First-principles data

At the DFT-r2SCAN level, the 119Sn Mössbauer spectrum of Zr4InSnN2 [P-6m2, No. 187] shows an isomer shift against CaSnO3 or SnO2 (Sn) of 2.01 mm/s, a quadrupole splitting (Sn) of 2.31 mm/s, a field gradient Vzz (Sn) of -27.8 ×10²¹ V/m² and a field gradient's asymmetry (Sn) of 0.00.
According to r²SCAN+rVV10, the 119Sn Mössbauer spectrum of CuSnSbTe3 [P21/m, No. 11] has an isomer shift against CaSnO3 or SnO2 (Sn) of 3.33 mm/s, a quadrupole splitting (Sn) of 0.21 mm/s, a field gradient Vzz (Sn) of -2.25 ×10²¹ V/m² and a field gradient's asymmetry (Sn) of 0.86.
At the r²SCAN+rVV10 level, the 119Sn Mössbauer spectrum of C18H15ISn [P-1, No. 2] shows an isomer shift against CaSnO3 or SnO2 (Sn) of 1.41 mm/s, a quadrupole splitting (Sn) of -2.65 mm/s, a field gradient Vzz (Sn) of 31.9 ×10²¹ V/m² and a field gradient's asymmetry (Sn) of 0.07.
At the r²SCAN+rVV10 level, the 119Sn Mössbauer spectrum of Rb3U3SnSe8 [R-3m, No. 166] shows an isomer shift against CaSnO3 or SnO2 (Sn) of 3.88 mm/s, a quadrupole splitting (Sn) of 0.16 mm/s, a field gradient Vzz (Sn) of -1.90 ×10²¹ V/m² and a field gradient's asymmetry (Sn) of 0.00.
At the r²SCAN+rVV10 level, the 119Sn Mössbauer spectrum of CsKSn2O3 [R-3m, No. 166] shows an isomer shift against CaSnO3 or SnO2 (Sn) of 2.11 mm/s, a quadrupole splitting (Sn) of 1.81 mm/s, a field gradient Vzz (Sn) of -21.8 ×10²¹ V/m² and a field gradient's asymmetry (Sn) of 0.00.
According to r²SCAN+rVV10, the 119Sn Mössbauer spectrum of LaAgSnSe3 [Cmcm, No. 63] has an isomer shift against CaSnO3 or SnO2 (Sn) of 3.93 mm/s, a quadrupole splitting (Sn) of 0.38 mm/s, a field gradient Vzz (Sn) of -4.18 ×10²¹ V/m² and a field gradient's asymmetry (Sn) of 0.79.
According to DFT-r2SCAN, the 119Sn Mössbauer spectrum of BiMnSnO6 [Pc, No. 7] has an isomer shift against CaSnO3 or SnO2 (Sn) of 0.14 mm/s, a quadrupole splitting (Sn) of -0.65 mm/s, a field gradient Vzz (Sn) of 6.82 ×10²¹ V/m² and a field gradient's asymmetry (Sn) of 0.95.
According to r²SCAN+rVV10, the 119Sn Mössbauer spectrum of LaSnOSe2 [P4/nmm, No. 129] has an isomer shift against CaSnO3 or SnO2 (Sn) of 2.55 mm/s, a quadrupole splitting (Sn) of 1.25 mm/s, a field gradient Vzz (Sn) of -15.0 ×10²¹ V/m² and a field gradient's asymmetry (Sn) of 0.00.
At the DFT-r2SCAN level, the 119Sn Mössbauer spectrum of DyPtSn [P-62m] shows an isomer shift against CaSnO3 or SnO2 (Sn) of 1.62 mm/s, a quadrupole splitting (Sn) of -0.65 mm/s, a field gradient Vzz (Sn) of 7.44 ×10²¹ V/m² and a field gradient's asymmetry (Sn) of 0.55.
According to DFT-r2SCAN, the 119Sn Mössbauer spectrum of LaCu9Sn4 [I4/mcm, No. 140] has an isomer shift against CaSnO3 or SnO2 (Sn) of 1.57 mm/s, a quadrupole splitting (Sn) of -0.97 mm/s, a field gradient Vzz (Sn) of 11.5 ×10²¹ V/m² and a field gradient's asymmetry (Sn) of 0.30.
At the DFT-r2SCAN level, the 119Sn Mössbauer spectrum of SrAu2Sn2 [I4/mmm] shows an isomer shift against CaSnO3 or SnO2 (Sn) of 2.20 mm/s, a quadrupole splitting (Sn) of 0.92 mm/s, a field gradient Vzz (Sn) of -11.1 ×10²¹ V/m² and a field gradient's asymmetry (Sn) of 0.00.
According to DFT-r2SCAN, the 119Sn Mössbauer spectrum of SrGa3Sn [Imm2, No. 44] has an isomer shift against CaSnO3 or SnO2 (Sn) of 1.89 mm/s, a quadrupole splitting (Sn) of -0.27 mm/s, a field gradient Vzz (Sn) of 3.23 ×10²¹ V/m² and a field gradient's asymmetry (Sn) of 0.14.